crystal & symmetry & case & theory & single-atom nitrogen binding energy in the host [eV] & ΔV_rel(N_i) [Å3] & net cell magnetic moment change ΔM for one added N atom [μB] \\
\hline
zirconium digermanide (ZrGe2) & Cmcm, orthorhombic & N at an interstitial site (N_i) & r2SCAN meta-GGA & -1.39 & 11.4 & 0.00 \\
hexagonal palladium monotelluride & - & N at an interstitial site (N_i) & r2SCAN meta-GGA & -3.01 & 14.7 & 0.00 \\